DFT results

Compound	Symmetry	System	Method	Remark	Formation energy per atom [eV atom⁻¹]	experimental value
Ni4 Sb4 Sr3	I-43m, cubic	-	DFT-r2SCAN	-	-0.59	-
Mg3TiSe5	P21/m	-	r2SCAN+rVV10	-	-1.39	-
Ir1 Sc1 Sn1	P6₃/mmc, hexagonal	-	DFT-r2SCAN	-	-0.80	-
Sr2MgRh4As3	P-4m2	-	DFT-r2SCAN	-	-0.82	-
ordered Ir₂Te₂.₂₅S₀.₇₅	P1, triclinic	-	DFT (LDA)	doubtful: it includes the strain energy of another functional's geometry	-0.06	-
ScSb3Te6	C2/c	-	r2SCAN+rVV10	-	-0.42	-
Al1 Cu1 Ru2 Sc4	R-3m, rhombohedral	-	DFT-r2SCAN	-	-0.51	-
KVMoF6	P312	-	r2SCAN+U	-	-2.93	-
Cu2 Ge1 S3 Te1 Zn1	P1, triclinic	-	r2SCAN+rVV10	-	-0.44	-
ordered Hf₀.₇₅Zr₀.₂₅O₂	Cm, monoclinic	-	DFT-HSE06	-	-3.60	-
Ti0.75V0.25O2	Pbca	random alloy	DFT-r2SCAN	-	-3.14	-
O8 Po1 Se7 Zr8	R3, rhombohedral	-	r2SCANh	-	-2.57	-
Ag2 Mg1 Sn1	P4/mmm, tetragonal	-	DFT-r2SCAN	-	-0.07	-
Ag1 Au1 Bi8	C222, orthorhombic	-	MACE-MPA-0 (machine-learned potential)	-	0.04	-
O2 Ti1	I4/mmm, tetragonal	-	DFT-r2SCAN	-	-3.28	O2 Ti1 (phase not stated): formation enthalpy = -944.7 kJ/mol (298 K)
Nb1 Ni5 Ti6	Cmmm, orthorhombic	-	DFT-r2SCAN	-	-0.26	-
In1 Rb1 S2	C2/c, monoclinic	-	BEEF-vdW	-	-1.01	-
K2 Np1 Pu2 S6	C2/m, monoclinic	-	r2SCAN+rVV10	-	-1.93	-
Bi2 La1 Zn1	I4/mmm, tetragonal	-	r2SCAN+rVV10	-	-0.60	-
Ag1 Br4 Li3	Pmn2₁, orthorhombic	-	r2SCAN+rVV10	-	-1.38	-
Nb1 O3 Sr1	Imma, orthorhombic	-	DFT-r2SCAN	-	-3.10	-
C1 N1 V1 Zr1	P4mm, tetragonal	-	optB88-vdW	-	-1.20	-
CaY2S3	P-3m1	-	DFT-r2SCAN	-	-2.33	-
Ba1 Ge2 Si1 Zn4	P4/mmm, tetragonal	-	DFT-r2SCAN	-	-0.24	-
Au5 Pd4 Sc1	P-1, triclinic	-	r2SCAN+SOC	doubtful: it includes the strain energy of another functional's geometry	-0.42	-
Cd7 S7 Se1 Zn1	R3m, rhombohedral	-	DFT-PBEsol	-	-0.63	-
Fe4CoGa2	R-3m	-	DFT-r2SCAN	-	-0.10	-
Ca1 Mg2	P6₃/mmc, hexagonal	-	MACE-MPA-0 (a learned potential that was trained on PBE), at its own relaxed structure and not DFT's	-	-0.12	formation enthalpy = -40.2 kJ/mol (Laves phase, 298 K, Sn solution calorimetry)
F6 Fe1 Ga1 K1	C2/c, monoclinic	-	r2SCAN+U	-	-2.86	-
Au7 Mn1	I4/mmm, tetragonal	-	DFT-r2SCAN	-	-0.12	-
Nb3 Pt2	I4/mmm, tetragonal	-	r2SCAN-L	-	-0.50	-
Cd1 Hg2 S4 Zn1	Cm, monoclinic	1 + 1 superlattice	DFT-PBEsol	-	-0.43	-